DFT results

Within PBEsol+DMFT, Zr6FeNi [I4/mmm, no. 139] is found to have a linear specific heat coefficient γ of 29.504 mJ/(mol K²).
CoGaGe [F-43m, no. 216] was studied in PBEsol+DMFT, where its linear specific heat coefficient γ equals 5.547 mJ/(mol K²).
Within PBEsol+DMFT, the (110) facet of Ti2MoMn3 [P4/mmm, no. 123] (film thickness 4.2 Å) is found to have a linear specific heat coefficient γ of 70.32 mJ/(mol K²).
Cu2NiGeS4 [Fmm2] was studied in PBEsol+DMFT, where its linear specific heat coefficient γ equals 27.264 mJ/(mol K²).
Within PBEsol+DMFT, CoAgCu3 [R3m, no. 160] ((0001) plane strained biaxially by -2%) is found to have a linear specific heat coefficient γ of 36.465 mJ/(mol K²).
Within PBEsol+DMFT, ordered Co2Si0.5Ge0.5 [Pmn2_1, no. 31] is found to have a linear specific heat coefficient γ of 15.432 mJ/(mol K²).
Mo6Co [I4/mmm, no. 139] was studied in PBEsol+DMFT, where its linear specific heat coefficient γ equals 46.312 mJ/(mol K²).
Within PBEsol+DMFT, Nb8Al [Fmmm] is found to have a linear specific heat coefficient γ of 24.831 mJ/(mol K²).
TaRhGa [Pnma, no. 62] was studied in PBEsol+DMFT, where its linear specific heat coefficient γ equals 4.794 mJ/(mol K²).
Within PBEsol+DMFT, B2 RhAl ((111) plane strained biaxially by -1%) is found to have a linear specific heat coefficient γ of 1.150 mJ/(mol K²).
Within PBEsol+DMFT, BaNiRhP2 [I-4m2, no. 119] is found to have a linear specific heat coefficient γ of 10.465 mJ/(mol K²).
Within PBEsol+DMFT, the (001) facet of Ti4VN4 [I4/m, no. 87] (film thickness 4.2 Å) is found to have a linear specific heat coefficient γ of 24.345 mJ/(mol K²).